First-principles data

C15 EuPd2
functional: r2SCAN meta-GGA
electronic density of states at the Fermi level N(EF): 0.62 per eV per atom

intermetallic PtCu2Al6 (Immm)
functional: r2SCAN meta-GGA
electronic density of states at the Fermi level N(EF): 0.31 per eV per atom

magnesium zirconium niobium nitride (Mg3Zr2NbN6) (C2/m)
functional: r2SCAN meta-GGA
electronic density of states at the Fermi level N(EF): 0.17 per eV per atom

intermetallic La8Ir3PtAu4 (R-3m)
functional: r2SCAN meta-GGA
electronic density of states at the Fermi level N(EF): 0.54 per eV per atom

yttrium boride (YB6) (Pm-3m)
functional: r2SCAN meta-GGA
electronic density of states at the Fermi level N(EF): 0.11 per eV per atom

Pt5Cu2Sn (Pbam)
functional: r2SCAN meta-GGA
electronic density of states at the Fermi level N(EF): 0.62 per eV per atom

intermetallic Sr3Au2In7 (R-3m)
functional: r2SCAN meta-GGA
electronic density of states at the Fermi level N(EF): 0.41 per eV per atom

intermetallic SrGaSn (P-6m2)
functional: r2SCAN meta-GGA
electronic density of states at the Fermi level N(EF): 0.37 per eV per atom

intermetallic Hf9Re4Fe (P6_3/mmc)
functional: r2SCAN meta-GGA
electronic density of states at the Fermi level N(EF): 0.70 per eV per atom

Ba2AgAuP2 (P-6m2)
functional: r2SCAN+rVV10
electronic density of states at the Fermi level N(EF): 0.018 per eV per atom

intermetallic ScNbFe4 (F-43m)
functional: r2SCAN meta-GGA
electronic density of states at the Fermi level N(EF): 0.70 per eV per atom

scandium indium selenide (Sc2InSe4) (Cmcm)
functional: r2SCAN meta-GGA
electronic density of states at the Fermi level N(EF): 0.29 per eV per atom

Ca7Sb3O2 (I4/mmm)
functional: r2SCAN meta-GGA
electronic density of states at the Fermi level N(EF): 0.30 per eV per atom

Ba4Zn3 (R-3m)
functional: r2SCAN meta-GGA
electronic density of states at the Fermi level N(EF): 0.98 per eV per atom

scandium ruthenium antimonide (ScRuSb) (Pnma)
functional: r2SCAN meta-GGA
electronic density of states at the Fermi level N(EF): 0.21 per eV per atom

EuCuOSe (P4/nmm)
functional: r2SCAN meta-GGA
electronic density of states at the Fermi level N(EF): 0.89 per eV per atom

radium scandium rhenium oxide (Ra2ScReO6) (Fm-3m)
functional: r2SCAN meta-GGA
electronic density of states at the Fermi level N(EF): 0.41 per eV per atom

ScPd2Au6 (C2/m)
functional: r2SCAN meta-GGA
electronic density of states at the Fermi level N(EF): 0.29 per eV per atom

gold tin arsenide (AuSn3As2) (Immm)
functional: r2SCAN meta-GGA
electronic density of states at the Fermi level N(EF): 0.43 per eV per atom

strontium calcium antimonide (Sr3CaSb2) (Immm)
functional: r2SCAN+rVV10
electronic density of states at the Fermi level N(EF): 0.21 per eV per atom

intermetallic Ir4PtIn5 (P4/mmm)
functional: r2SCAN meta-GGA
electronic density of states at the Fermi level N(EF): 0.29 per eV per atom

intermetallic RhZn6 (Fm-3m)
functional: r2SCAN meta-GGA
electronic density of states at the Fermi level N(EF): 0.30 per eV per atom

Sr6Ag5In (Immm)
functional: r2SCAN meta-GGA
electronic density of states at the Fermi level N(EF): 0.74 per eV per atom

intermetallic NdRhIn (P-62m)
functional: r2SCAN meta-GGA
electronic density of states at the Fermi level N(EF): 0.71 per eV per atom

intermetallic Ca3ZnAl4 (Pmmn)
functional: r2SCAN meta-GGA
electronic density of states at the Fermi level N(EF): 0.23 per eV per atom

intermetallic La3Pt8In (R3m)
functional: r2SCAN meta-GGA
electronic density of states at the Fermi level N(EF): 0.56 per eV per atom

YMgPt4 (F-43m)
functional: r2SCAN meta-GGA
electronic density of states at the Fermi level N(EF): 0.36 per eV per atom

intermetallic Mg5Rh4Zn (P4/mmm)
functional: r2SCAN meta-GGA
electronic density of states at the Fermi level N(EF): 0.39 per eV per atom

lanthanum titanium iridium phosphide (La2TiIr3P4) (P-4m2)
functional: r2SCAN meta-GGA
electronic density of states at the Fermi level N(EF): 0.25 per eV per atom

Cr2Cu2As3O (P4/nmm)
functional: r2SCAN+rVV10
electronic density of states at the Fermi level N(EF): 0.38 per eV per atom

palladium platinum silicide (Pd6PtSi) (R-3)
functional: r2SCAN meta-GGA
electronic density of states at the Fermi level N(EF): 0.53 per eV per atom

intermetallic NbAuBi (I4/mmm)
functional: r2SCAN meta-GGA
electronic density of states at the Fermi level N(EF): 0.50 per eV per atom